DFT results

Ge2ScInS5 in P3m1, trigonal
functional: rVV10
unit-cell volume: 405.0 Å³
number of atoms in the cell: 18

B2NP in P3m1, trigonal
functional: DFT-r2SCAN
unit-cell volume (4 atoms): 35.14 Å³

Pd12Sr2P7 in P-3, trigonal
functional: DFT-r2SCAN
unit-cell volume (Z = 1): 337.1 Å³

ReSTe in F-43m, cubic
functional: DFT-PBEsol
unit-cell volume: 1009 Å³
number of formula units Z: 16

Cd4HgTe2Se3 in Cm
functional: PET-OMat-S+D3(BJ) (machine-learned potential)
unit-cell volume: 622.9 Å³
number of formula units Z: 2

AgCoW2 in Pmm2, orthorhombic
functional: EAM (force field)
unit-cell volume (Z = 1): 63.90 Å³

AgGdGe2O6 in C2/c, monoclinic
functional: PBE+U
unit-cell volume (Z = 4): 586.4 Å³

Ta2TiHfSi8 in P2, monoclinic
functional: SevenNet-0 (machine-learned potential)
unit-cell volume: 180.2 Å³
number of formula units Z: 1